Simulation summary

formula  symmetry  case  experimental value  theory  result
Cs2PtAs2  Cmcm  temperature: 600  -  PET-OMat, anharmonic (SCPH), on a structure that the potential relaxed and DFT didn't  SCPH vibrational entropy S_vib at 600 K (MLIP) 350.0 J/(mol K); onset temperature of phonon stability (SCPH, ML potential) 0.0 K
Al4Ca3Y5  P4/mmm  element: Ca  -  PET-MAD, harmonic, at constant volume, on a structure that the potential relaxed and DFT didn't  harmonic phonon heat capacity at 298 K calculated with a machine-learned potential 284 J/(mol K)
Ba2Mn2O5  I4/mmm  -  -  PET-OMat, harmonic, at constant volume, on a structure that the potential relaxed and DFT didn't  harmonic phonon heat capacity at 298 K calculated with a machine-learned potential 199.8 J/(mol K)
BaO4Sb2  C2221  -  -  a learned potential, harmonic, on a structure that the potential relaxed and DFT didn't  upper-to-lower edge frequency ratio of the lowest phonon band gap (machine-learning potential, 1 if no gap) 1.11; vibrational zero-point energy calculated with a machine learning force field 53.2 meV/atom; MLIP vibrational entropy S_vib at 298 K 187.6 J/(mol K)
C11b Ni2Ta  -  -  -  PBEsol  entropy at 298.15 K 98.55 J/(mol K)
pyrite-type osmium ditelluride (OsTe2)  -  -  -  PET-OMAD-S (machine-learned potential)  minimum optical phonon frequency ω_min at the Γ point (imaginary modes negative) 92.05 1/cm; mean linear thermal expansivity at 300 K 6.206 10⁻⁶/K; Grüneisen constant γ at 300 K 1.376; Cp (300 K) 71.85 J/(mol K); entropy at 298.15 K 102.87 J/(mol K)
Au2NbPd  Pmmn  element: Au  -  a learned potential, harmonic, on a structure that the potential relaxed and DFT didn't  upper-to-lower edge frequency ratio of the lowest phonon band gap (machine-learning potential, 1 if no gap) 1; vibrational zero-point energy calculated with a machine learning force field 24.8 meV/atom; MLIP vibrational entropy S_vib at 298 K 152.8 J/(mol K); Au phonon band center (MLIP) 110 1/cm; MLIP-predicted per-axis RMS thermal displacement of Au atoms at 298 K 0.069 Å
HgO5Te2  P21  -  -  a learned potential, harmonic, on a structure that the potential relaxed and DFT didn't  upper-to-lower edge frequency ratio of the lowest phonon band gap (machine-learning potential, 1 if no gap) 1.14; vibrational zero-point energy calculated with a machine learning force field 57.3 meV/atom; MLIP vibrational entropy S_vib at 298 K 221.6 J/(mol K)
IIrLaY  P-3m1  -  -  a learned potential, harmonic, at constant volume, on a structure that the potential relaxed and DFT didn't  harmonic phonon heat capacity at 298 K calculated with a machine-learned potential 97.6 J/(mol K)
Al6TaTi  Cmmm  -  -  PBEsol  mean linear thermal expansivity at 300 K 9.403 10⁻⁶/K; Grüneisen constant γ at 300 K 1.506; Cp (300 K) 178.96 J/(mol K); entropy at 298.15 K 185.52 J/(mol K)
zinc-blende CdS  F-43m  -  CdS (wurtzite, P63mc): linear thermal expansion coefficient = 4 10⁻⁶/K, Grüneisen parameter = -0.8 (low-temperature limit, from thermal expansion), heat capacity = 48.6 J/(mol K) (single crystal, 298 K), standard entropy = 71 J/(mol K) (298 K)  PBEsol  mean linear thermal expansivity at 300 K 3.632 10⁻⁶/K; Grüneisen constant γ at 300 K 0.435; Cp (300 K) 46.32 J/(mol K); entropy at 298.15 K 72.66 J/(mol K)
fcc aluminum (Al)  -  -  linear thermal expansion coefficient = 24 10⁻⁶/K (fibre), Grüneisen parameter = 2.17 (293 K, from expansion), heat capacity = 24.3 J/(mol K) (at STP), standard entropy = 6.769 cal/(mol K) (298.1 K, low-temperature calorimetry)  PBEsol  mean linear thermal expansivity at 300 K 19.64 10⁻⁶/K; Grüneisen constant γ at 300 K 2.054; Cp (300 K) 23.86 J/(mol K); entropy at 298.15 K 26.89 J/(mol K)